{"compound": "LaLi3Al2", "space_group": "P6/mmm", "method": "DFT-PBEsol", "unit cell volume (Z = 1) [Å³]": 122.9}
{"compound": "Na2Ca3NpS6", "space_group": "C2/m", "method": "DFT-r2SCAN", "unit-cell volume [Å³]": 548.2, "number of formula units Z": 2}
{"compound": "MnFe2Ni", "space_group": "R-3m", "method": "MEAM (force field)", "conventional cell volume (hexagonal axes) [Å³]": 141.3, "number of atoms in the cell": 12}
{"compound": "Li5HF4", "space_group": "R-3m", "method": "PET-MAD-S 1.6 (machine-learned potential)", "unit-cell volume (hexagonal axes) [Å³]": 239.7, "number of atoms in the cell": 30, "volume per atom [Å³]": 7.992}
{"compound": "LaPtZn", "space_group": "P-6m2", "method": "optB88-vdW", "unit-cell volume [Å³]": 68.95, "number of formula units Z": 1}
{"compound": "In2Al3As3P2", "space_group": "R3m", "method": "r2SCAN+D4", "unit cell volume (hexagonal axes) [Å³]": 712.6, "number of formula units Z": 3, "volume per atom [Å³]": 23.75}
{"compound": "Na2CrO3", "space_group": "Cmc21", "method": "r2SCAN+U", "volume of the conventional unit cell [Å³]": 326.2, "number of atoms in the cell": 24}
{"compound": "cubic stannic oxide", "space_group": "Pa-3", "method": "DFT-r2SCAN", "cell volume V (Z = 4) [Å³]": 133.0}
{"compound": "MnFe", "space_group": "P-6m2", "method": "DFT (LDA)", "cell volume V (2 atoms) [Å³]": 19.61}
{"compound": "SnZn3O4", "space_group": "Cm", "method": "MACE-MPA-0 (machine-learned potential)", "volume of the conventional unit cell [Å³]": 221.2, "number of atoms in the cell": 16}
{"compound": "HfZrSnS6", "space_group": "P3m1", "method": "PBE+D3(BJ)", "unit cell volume (Z = 1) [Å³]": 197.6}
{"compound": "NbCu", "space_group": "P-6m2", "method": "DFT-PBEsol", "unit cell volume (2 atoms) [Å³]": 29.69}
{"compound": "rocksalt ytterbium monosulfide", "method": "DFT-PBE", "remark": "doubtful", "unit cell volume (8 atoms) [Å³]": 180.5}
{"compound": "Sr2Ca2As2O", "space_group": "Imm2", "method": "DFT-PBEsol", "cell volume (Z = 2) [Å³]": 343.0}
{"compound": "LiCd2InSe4", "space_group": "I-42m", "method": "DFT-PBEsol", "unit cell volume [Å³]": 433.0, "number of atoms in the cell": 16}
{"compound": "VWN2", "space_group": "Imm2", "method": "DFT-PBEsol", "unit cell volume (Z = 2) [Å³]": 74.12, "volume per atom [Å³]": 9.265}